Calculated properties

When the (100) RhSbO4 surface [I4_1md, no. 109] (O-terminated, with RhSbO2 beneath, from the bulk band edges) is calculated with DFT-HSE06, the surface ionization potential (IP) is 7.57 eV.
We ran SevenNet-l3i5 (machine-learned potential) on TiNi6Zn [P-6m2, no. 187] and found that its stiffness matrix element C44 is 49.04 GPa, its Poisson's ratio (Voigt–Reuss–Hill average) is 0.357, its aggregate compressional wave velocity VP is 5.730 km/s, its transverse wave speed cT in a polycrystalline solid is 2.699 km/s and its Debye temperature from elastic constants is 400.4 K.
When CrPt3 [I4/mmm, no. 139] (spins alternating (100) planes) is calculated with DFT-r2SCAN, the average DOS within approximately ±0.4 eV of the Fermi level is 1.003 states/eV per atom and the highest spin magnetic moment among all atomic sites is 3.158 Bohr magnetons. Experimentally, CrPt3 (Pm-3m) has an ordered moment of 2.22 μB (for Cr, 300 K, ordered alloy).
When La on Ca's site in Sr3CaO4 [Cmmm] is calculated with r²SCAN with HSE06 band edges (remark: further charges may be stable), the (+/0) defect level above the top of the valence band is 4.79 eV and the (+/0) defect level below the bottom of the conduction band is 0.02 eV.
When TaNb2Rh [P4_2/mmc, no. 131] is calculated with DFT-r2SCAN, the unscreened plasma frequency is 3.75 eV, the vF,rms is 4.36 ×10⁵ m/s, the interconnect figure of merit ρλ is 15.9 ×10⁻¹⁶ Ω m², the ωp,min is 3.73 eV, the maximum plasma energy ħω_p is 3.76 eV and the ρ0λ along the best axis is 15.4 ×10⁻¹⁶ Ω m².
We ran DFT-r2SCAN on Ti2WO6 [P-31m, no. 162] and found that its N(EF) with SOC is 0.29 per eV per atom and its SOC-corrected cohesive energy is 6.58 eV/atom.
When VIBr3 [Pmn2_1, no. 31] is calculated with DFT-HSE06, the theoretical minimum direct energy gap is 1.65 eV and the theoretical E_gap with SO coupling is 1.56 eV.
When LaMg2H7 [P41212] is calculated with DFT-r2SCAN, the cell volume per atom is 9.6 Å3/atom.